Calculated properties

With r²SCAN, we obtain for La2InTe in No. 63 a lattice constant a of 4.740 Å, a lattice constant b of 25.10 Å, a lattice constant c of 4.552 Å, a density of 6.380 g/cm³ and a mean distance to the nearest neighbour of 3.173 Å.
Calculations on InGaAs2 covered by amorphous PYO4 with dielectric-dependent PBE0 (remark: a learned potential made the glass; this method failed its lab check) yield a calculated insulator gap of 8.072 eV.